[r2SCAN+rVV10] SiSb [C2/m, monoclinic]: energy above hull = 105 meV/atom, cohesive energy = 3.70 eV/atom, density = 4.44 g/cm³, formation energy with spin-orbit coupling = 0.108 eV/atom
[r2SCAN+rVV10] TlAgSeCl6 [P312]: energy above hull = 76 meV/atom, cohesive energy = 2.45 eV/atom, density = 3.88 g/cm³, formation energy with spin-orbit coupling = -0.640 eV/atom